First-principles data

Calculations on TaMnGaC [P-3m1, trigonal] with r²SCAN yield an elastic tensor component C11 of 327 GPa, an elastic tensor component C12 of 102 GPa, an elastic tensor component C13 of 112 GPa, an elastic tensor component C33 of 297 GPa, an elastic tensor component C44 of 123 GPa and an elastic tensor component C14 of -16.5 GPa.
With r²SCAN, we obtain for Sc3CuS [Cmcm, orthorhombic] an elastic tensor component C44 of 37.0 GPa, an elastic tensor component C55 of 47.4 GPa and an elastic tensor component C66 of 66.2 GPa.
With r²SCAN+rVV10, we obtain for diindium triselenide (In2Se3) [Cc, monoclinic] an elastic tensor component C44 of 12.8 GPa, an elastic tensor component C55 of 14.0 GPa, an elastic tensor component C66 of 16.5 GPa, an elastic tensor component C15 of 6.5 GPa, an elastic tensor component C25 of -6.6 GPa and an elastic tensor component C35 of -1.2 GPa.
Calculations on CaC12 [P6/mmm] with r²SCAN+rVV10 yield an elastic tensor component C11 of 901 GPa, an elastic tensor component C12 of 115 GPa, an elastic tensor component C13 of 20.2 GPa, an elastic tensor component C33 of 68.5 GPa and an elastic tensor component C44 of 5.4 GPa.
Calculations on SrScPt [P4/nmm] with r²SCAN yield an elastic tensor component C11 of 70.2 GPa, an elastic tensor component C12 of 47.1 GPa, an elastic tensor component C13 of 35.1 GPa, an elastic tensor component C33 of 39.0 GPa, an elastic tensor component C44 of 14.7 GPa and an elastic tensor component C66 of 19.0 GPa.
With r²SCAN, we obtain for MoNi6Pt [Fmmm] an elastic tensor component C11 of 382 GPa, an elastic tensor component C12 of 208 GPa, an elastic tensor component C13 of 147 GPa, an elastic tensor component C22 of 293 GPa, an elastic tensor component C23 of 213 GPa and an elastic tensor component C33 of 398 GPa.
With r²SCAN, we obtain for LaAu2O4 [C2/c, monoclinic] an elastic tensor component C11 of 191 GPa, an elastic tensor component C12 of 113 GPa, an elastic tensor component C13 of 101 GPa, an elastic tensor component C22 of 259 GPa, an elastic tensor component C23 of 126 GPa and an elastic tensor component C33 of 181 GPa.
Calculations on Ge3As2P [C2/m, monoclinic] with r²SCAN+rVV10 yield an elastic tensor component C44 of 25.3 GPa, an elastic tensor component C55 of 22.6 GPa, an elastic tensor component C66 of 36.2 GPa, an elastic tensor component C15 of 16.3 GPa, an elastic tensor component C25 of 8.9 GPa and an elastic tensor component C35 of 19.9 GPa.